Calculated properties

1. AuCd-type PtMo, -1% uniaxial strain along [100]: WC density of electronic states g(E) within roughly 0.2 eV on either side of the Fermi level 0.742 states/eV per atom, Fermi velocity averaged over the Fermi surface 3.646 10⁵ m/s
2. magnesium zirconium antimonide MgZrSb [P4/nmm], (100) face, 10.8 Å film: HSE06 density of electronic states g(E) within roughly 0.2 eV on either side of the Fermi level 0.335 states/eV per atom
3. L12 Pt3Co: PBEsol density of electronic states g(E) within roughly 0.2 eV on either side of the Fermi level 1.369 states/eV per atom, Fermi velocity averaged over the Fermi surface 3.365 10⁵ m/s, spin polarization near the Fermi level -39.89 %, maximum site-projected spin moment 1.903 μB [lab value: ordered moment 1.64 μB (Cu3Au type, for Co, atomically ordered)]
4. TaRuCo intermetallic [P6_3/mmc], +3% uniaxial strain along [0001], other dimensions held: v2-sregTM density of electronic states g(E) within roughly 0.2 eV on either side of the Fermi level 0.645 states/eV per atom
5. Ni2AuIn [P4/mmm]: r2SCAN density of electronic states g(E) within roughly 0.2 eV on either side of the Fermi level 0.311 states/eV per atom
6. rubidium lithium zinc fluoride RbLiZnF6 [P312], -0.75% uniaxial strain along [0001]: PBEsol (remark: doubtful: the average over energy may be far from the value at the Fermi level itself, and can even change the other way) density of electronic states g(E) within roughly 0.2 eV on either side of the Fermi level 1.246 states/eV per atom
7. LuMn2Sn2 intermetallic [I4/mmm]: SCAN+rVV10 (remark: not the ground state) density of electronic states g(E) within roughly 0.2 eV on either side of the Fermi level 0.648 states/eV per atom, spin polarization near the Fermi level -67.80 %, maximum site-projected spin moment 3.904 μB
8. BaAuAs2 [Cmcm]: HSE06 density of electronic states g(E) within roughly 0.2 eV on either side of the Fermi level 0.331 states/eV per atom
9. Ti3Ru intermetallic [Immm], (010) face, 13.3 Å film: r2SCAN density of electronic states g(E) within roughly 0.2 eV on either side of the Fermi level 1.129 states/eV per atom
10. Zr3Rh [Pm-3n]: HSE06 density of electronic states g(E) within roughly 0.2 eV on either side of the Fermi level 0.827 states/eV per atom
11. Fe3Co3Pt2Ni2 [Pm]: optB88-vdW density of electronic states g(E) within roughly 0.2 eV on either side of the Fermi level 0.901 states/eV per atom, spin polarization near the Fermi level -54.68 %, maximum site-projected spin moment 2.749 μB